Task: estimate the r²SCAN+rVV10 result for CsGa2SbSe2 (P-4m2, #115).
Answer: calculated Kane energy parameter of the lowest vertical band-to-band transition 1.36 eV